formula  symmetry  system  method  remark  result  lab value
Cu2AlBSe4  I-4  -  r2SCAN  -  fixed-lattice dE_VBM/dT at 300 K -0.02 meV/K; shift of the valence band top due to zero-point vibrations in a fixed cell 17 meV; electron–phonon renormalisation of the valence band maximum at 300 K with fixed lattice parameters 8 meV  -
cubic ZrO2(110) grown on cubic CuBr(110)  -  -  r2SCAN+rVV10 with HSE06 band edges  -  VBO (ZrO2 relative to CuBr) -2.88 eV; CBO (ZrO2 relative to CuBr) -0.0738 eV  -
zinc telluride  R-3m, rhombohedral  two-dimensional crystal, 2-layer stack  HISS  -  average electron effective mass 0.12 m_0  -
tetragonal CuInTe2(001)/tetragonal Ba2CaWO6(110) junction  -  -  r2SCAN+rVV10  -  separation work 0.83 J m-2; shortest nearest-neighbor distance across the interface 2.06 Å; interfacial dipole energy 3.78 eV  -
Li2MgGeSeS3  P1  -  PBEsol  -  ΔHf -1.0 eV atom⁻¹  -
FeSbTe  P2_1/c, monoclinic  -  r2SCAN  -  elastic stiffness C44 70.5 GPa; elastic stiffness C55 39.5 GPa; elastic stiffness C66 83.3 GPa; elastic stiffness C15 -0.9 GPa; elastic stiffness C25 -5.7 GPa; elastic stiffness C35 -33.0 GPa  -
NiAu2Zn2  C2/m, monoclinic  -  r2SCAN  -  elastic stiffness C44 60.4 GPa; elastic stiffness C55 32.2 GPa; elastic stiffness C66 56.6 GPa; elastic stiffness C15 -3.7 GPa; elastic stiffness C25 1.7 GPa; elastic stiffness C35 1.7 GPa  -
Ba2MnScTe5  Cmc2_1, orthorhombic  -  r2SCAN+rVV10  -  manganese site moment 4.06 μB  -
Am2O2I  C2/m, monoclinic  -  r2SCAN  -  net spin magnetisation including spin-orbit coupling 12.70 μB per formula unit  -
cobalt triphosphide skutterudite  -  conduction-band electrons  HSE06 + SOC  -  900 K Seebeck coefficient when doped to 1e+18 carriers per cubic centimeter 46 uV/K; 900 K Seebeck coefficient when doped to 1e+19 carriers per cubic centimeter -32 uV/K; 900 K Seebeck coefficient when doped to 1e+20 carriers per cubic centimeter -270 uV/K; 900 K Seebeck coefficient when doped to 1e+21 carriers per cubic centimeter -152 uV/K  -
copper selenate  P-1, triclinic  300 K  r2SCAN  -  phonon frequency below which 50% of the heat is carried 57 cm⁻¹  -
La5ZnSe4  I4/m, tetragonal  -  r2SCAN+rVV10  -  real permittivity ε′ at 633 nm -2.1; ε2 at 633 nm 5.9  -
RbSbTe2  R-3m, rhombohedral  neutral fluorine in an interstitial position (F_i), pure-element reservoirs, 28-atom supercell  PET-MAD-S 1.6+D3(BJ) (machine-learned potential)  -  E_f -3.2 eV  -
Mg2In3Sn  Fmmm, orthorhombic  -  r2SCAN  -  volume-normalized absorption cross section of a small nanosphere in water (400–700 nm) 8.7 μm²/μm³; volume-normalized absorption cross section of a small nanosphere in water (700–1350 nm) 1.4 μm²/μm³  -
SrScIn2  Pmma  -  r2SCAN  -  reflectance (λ = 450 nm) 53 %; reflectance (λ = 550 nm) 57 %; reflectance (λ = 633 nm) 54 %; reflectance (λ = 650 nm) 54 %  -
zircon (ZrSiO4)  -  vacancy on the oxygen sublattice (V_O)  HSE06  shallow levels aren't counted  maximum stable defect charge q 2 e; q_min (most negative stable charge) -2 e  -
CsY14Ni7Si7Cl14  P-6, hexagonal  -  r2SCAN+rVV10  -  calculated E_gap 0.0 eV  -
CuGa2AsS2  I-4m2, tetragonal  uniaxial [100] strain of -1%  PBEsol  -  mean atomic volume 20 Å3/atom  -
AgPt(PO4)2  P-1, triclinic  -  r2SCAN  -  G 29.9 GPa; modulus of elasticity in tension 68.6 GPa; Poisson ratio (ν) 0.15; ρ_calc 5.20 g/cm3; K 21.3 GPa; elastic anisotropy index Aᵁ 4.2  -
rhombohedral boron nitride  -  under 4.5 GPa pressure  PBEsol on HSE06 bands + SOC  -  μn (directional avg., T = 300 K) 297.8 cm²/Vs; μn (⊥ c, T = 300 K) 347.0 cm²/Vs; μe along c at 300 K 199.4 cm²/Vs; directionally averaged hole mobility at 300 K 134.3 cm²/Vs; basal-plane hole mobility at 300 K 179.8 cm²/Vs; hole mobility along the c axis at 300 K 43.33 cm²/Vs  BN (cubic, F-43m): hole mobility 500 cm²/(V s) (5e+18 carriers per cm³, Hall mobility, p-type); BN (cubic, F-43m) at ambient pressure: hole mobility 500 cm²/(V s) (300 K); BN (zincblende, F-43m): electron mobility 200 cm²/(V s) (n-type, highest achieved, donor density 6e16 cm-3)
sinoite (disilicon dinitride oxide)  -  -  the study of doping limits (r2SCAN+rVV10, against HSE06's band edges)  -  n-type doping limit below the CBM 1.40 eV; p-type pinning energy relative to the VBM 1.44 eV  -
K2ReCl4F2  I4/mmm, tetragonal  -  r2SCAN+rVV10  -  convex hull distance ΔE_hull 36 meV per atom; E_coh per atom 3.86 eV atom⁻¹; ρ_calc 3.61 g/cm3; spin-orbit-corrected formation energy per atom -1.980 eV atom⁻¹  -
Ga2SiO5  Pnma  -  PBEsol  -  calculated E_gap 3.4 eV  -
ScHf2Co2  P4/mbm, tetragonal  -  r2SCAN  -  net spin moment 0.0 Bohr magnetons per atom  -
Ca4Sn2N  I41/amd  -  r2SCAN  -  reflectance (λ = 450 nm) 46 %; reflectance (λ = 550 nm) 43 %; reflectance (λ = 633 nm) 44 %; reflectance (λ = 650 nm) 44 %  -
Ir7Ga  Fm-3m, cubic  -  HSE06  -  lowest optical phonon frequency at Γ (imaginary shown as negative) 88.82 cm⁻¹  -
Rb11O5Br  C2/m, monoclinic  -  r2SCAN+rVV10  -  electric field gradient (EFG) Vzz at bromine nuclei 6.67 ×10²¹ V/m²; Br quadrupolar asymmetry parameter ηQ 0.58; abs(CQ) for Br 49.8 MHz; highest nuclear quadrupole resonance frequency of bromine 26.2 MHz  -
GaN covered by a-Mg0.6Y0.4O1.2  -  -  dielectric-dependent PBE0  a learned potential made the glass  calculated insulator band gap 5.74 eV  -
Ni5Pt7  P4/mmm  double counting: fixed, bands: r2scan, kelvin: 600  r2SCAN+DMFT at 600 K with a fixed double counting  -  magnetic-ion share of the DMFT DOS at the gap edge where that share is smaller (0 if gapless or if a wide band sets the gap) 0.00 %  -
BaIn6Ge2  P4/mmm, tetragonal  -  r2SCAN  -  elastic stiffness C11 44.4 GPa; elastic stiffness C12 43.5 GPa; elastic stiffness C13 36.6 GPa; elastic stiffness C33 50.6 GPa; elastic stiffness C44 7.7 GPa; elastic stiffness C66 14.7 GPa  -
tetragonal trirutile CrTa2O6  -  (110)-oriented surface, 3 O termination above Cr2Ta4O6, from the bulk band edges  r2SCAN  -  VBM depth below vacuum 4.5 eV  -
RbTlPtF6  P312  -  r2SCAN  -  convex hull distance ΔE_hull 71 meV per atom; E_coh per atom 3.59 eV atom⁻¹; ρ_calc 5.31 g/cm3; spin-orbit-corrected formation energy per atom -2.048 eV atom⁻¹  -